{"formula": "VB (vanadium monoboride)", "sg": "Pnma", "xc": "PET-OMat-S (machine-learned potential)", "unit cell volume (8 atoms) [Å³]": 73.11}
{"formula": "GdPtSi (gadolinium platinum silicide)", "sg": "I41md", "xc": "SevenNet-0 (machine-learned potential)", "cell volume (12 atoms) [Å³]": 248.4, "volume per atom [Å³]": 20.70}
{"formula": "intermetallic MgPd5", "sg": "Cmmm", "xc": "PET-OMat-S (machine-learned potential)", "cell volume [Å³]": 186.0, "number of formula units Z": 2}
{"formula": "intermetallic BaNi", "sg": "P63/mmc", "xc": "HSE03", "conventional cell volume [Å³]": 109.7, "number of atoms in the cell": 4}
{"formula": "LiTiIrSi (lithium titanium iridium silicide)", "sg": "F-43m", "xc": "DFT (PBEsol)", "cell volume (16 atoms) [Å³]": 208.9, "volume per atom [Å³]": 13.05}
{"formula": "ScSbS3", "sg": "R-3", "xc": "r2SCAN+rVV10", "volume of the conventional unit cell (hexagonal axes, Z = 6) [Å³]": 699.9, "volume per atom [Å³]": 23.33}
{"formula": "TaNbSe5 (tantalum niobium selenide)", "sg": "Pm", "xc": "DFT (PBEsol)", "unit cell volume [Å³]": 196.1, "number of formula units Z": 1}
{"formula": "Ba2PbBr3I3", "sg": "P-6", "xc": "HSE06 hybrid DFT", "unit cell volume [Å³]": 323.4, "number of formula units Z": 1}
{"formula": "intermetallic Nb2MoAl9", "sg": "Fmmm", "xc": "PET-OMat-S (machine-learned potential)", "conventional cell volume [Å³]": 754.1, "number of atoms in the cell": 48}
{"formula": "hcp Y", "sg": "P63/mmc", "xc": "PET-MAD-S 1.6 (machine-learned potential)", "unit cell volume (2 atoms) [Å³]": 67.17}
{"formula": "YMn2Ge2", "sg": "I4/mmm", "xc": "r2SCAN meta-GGA", "conventional cell volume (Z = 2) [Å³]": 180.8}
{"formula": "SrV2O6 (strontium metavanadate)", "sg": "C2/m", "xc": "r2SCAN meta-GGA", "unit cell volume [Å³]": 276.7, "number of atoms in the cell": 18, "volume per atom [Å³]": 15.37}
{"formula": "fluorite-type nickel disilicide", "xc": "CHGNet 0.3.0 (machine-learned potential)", "conventional cell volume (12 atoms) [Å³]": 157.1}
{"formula": "intermetallic BaCa2Ag", "sg": "Cmcm", "xc": "r2SCAN meta-GGA", "volume of the unit cell (Z = 4) [Å³]": 625.3, "volume per atom [Å³]": 39.08}
{"formula": "In2Ga2P3Bi", "sg": "Cmm2", "xc": "DFT (PBEsol)", "unit cell volume [Å³]": 404.9, "number of formula units Z": 2}
{"formula": "alpha-cristobalite silicon(IV) oxide", "sg": "P41212", "xc": "rigid-ion Morse (force field)", "volume of the unit cell [Å³]": 159.4, "number of atoms in the cell": 12}
{"formula": "K2CdSe2O6", "sg": "R-3m", "xc": "PET-MAD-S 1.6 (machine-learned potential)", "volume of the conventional unit cell (hexagonal axes) [Å³]": 529.7, "number of atoms in the cell": 33}
{"formula": "GdC4", "sg": "P21/c", "xc": "r2SCAN meta-GGA", "conventional cell volume (20 atoms) [Å³]": 234.0, "volume per atom [Å³]": 11.70}
{"formula": "Zr4Ti2In3N3", "sg": "C2/c", "xc": "r2SCAN meta-GGA", "cell volume V (48 atoms) [Å³]": 788.2}
{"formula": "monoclinic perovskite bismuth manganese trioxide", "sg": "C2/c", "xc": "r2SCAN+U+rVV10", "unit cell volume [Å³]": 491.2, "number of formula units Z": 8}
{"formula": "GaAlSeS", "sg": "P3m1", "xc": "DFT-LDA", "unit cell volume [Å³]": 90.01, "number of atoms in the cell": 4}
{"formula": "CrPS4 (chromium phosphorus tetrasulfide)", "sg": "C2/m", "xc": "r2SCAN+rVV10", "volume of the conventional unit cell [Å³]": 486.0, "number of formula units Z": 4}
{"formula": "intermetallic CaPtBi2", "sg": "P-6m2", "xc": "BEEF-vdW", "conventional cell volume (Z = 1) [Å³]": 121.3, "volume per atom [Å³]": 30.33}
{"formula": "CaAuAgIn", "sg": "F-43m", "xc": "HSE06 hybrid DFT", "cell volume [Å³]": 347.8, "number of formula units Z": 4}
{"formula": "intermetallic ZrAuZn", "sg": "Amm2", "xc": "HSE06 hybrid DFT", "conventional cell volume [Å³]": 106.7, "number of formula units Z": 2}
{"formula": "C7H6ClNO4S", "sg": "P-1", "xc": "rVV10", "unit cell volume (Z = 2) [Å³]": 432.5, "volume per atom [Å³]": 10.81}
{"formula": "In4P3As", "sg": "Cm", "xc": "r2SCAN meta-GGA", "volume of the conventional unit cell [Å³]": 422.4, "number of atoms in the cell": 16}
{"formula": "intermetallic W3Ga", "sg": "Pm-3n", "xc": "DFT (PBEsol)", "cell volume V [Å³]": 121.4, "number of atoms in the cell": 8}
{"formula": "Ga3Al3PSb5", "sg": "P3m1", "xc": "PET-MAD-S 1.6 (machine-learned potential)", "cell volume V [Å³]": 331.4, "number of formula units Z": 1, "volume per atom [Å³]": 27.61}
{"formula": "intermetallic SrAg3Al2", "sg": "P6/mmm", "xc": "DFT (PBEsol)", "cell volume V [Å³]": 120.7, "number of formula units Z": 1}
{"formula": "InGaAl4B2P8", "sg": "Pm", "xc": "GFN1-xTB (tight binding)", "volume of the conventional unit cell (16 atoms) [Å³]": 313.2}
{"formula": "chalcopyrite copper gallium ditelluride", "xc": "r2SCAN meta-GGA", "unit cell volume [Å³]": 437.0, "number of atoms in the cell": 16}